Calculated properties

MgS2Zn in P-4m2; derived from AMSET without the carriers' screening of phonons (r²SCAN's bands fitted to HSE06's, with spin-orbit coupling), and from the phonons' Boltzmann equation (r²SCAN); peak figure of merit with electrons at 900 K for the lattice scaled from 300 K: 0.064